At the DFT-PBE level, tetragonal BaSrHf₂O₆ (#121) shows a cell volume of 289.0 Å³ and a number of formula units Z of 2.

At the DFT (r2SCAN) level, hexagonal Ca₃Ir(CN)₃ (#176) shows a cell volume (20 atoms) of 321.8 Å³.

According to PET-MAD-S 1.6+D3(BJ) (machine-learned potential), trigonal HfSSe (#156) has a cell volume (Z = 1) of 70.80 Å³.

According to DFT-PBEsol, orthorhombic Al₄TaNb₃O₁₆ (#71) has a cell volume (48 atoms) of 495.1 Å³.

At the SCAN level, trigonal Ag₂AuSn (#156) shows a cell volume of 76.86 Å³ and a number of atoms in the cell of 4.

According to DFT-PBE, hexagonal YCrIr₃B (#191) has a cell volume (Z = 2) of 183.5 Å³.

At the PBE+U level, hexagonal Rb₃Fe₂ZnF₉ (#194) shows a cell volume of 469.8 Å³ and a number of atoms in the cell of 30.

At the DFT (r2SCAN) level, tetragonal Sc₂MnAgC (#123) (remark: not the ground state; doubtful) shows a cell volume of 82.15 Å³ and a number of atoms in the cell of 5.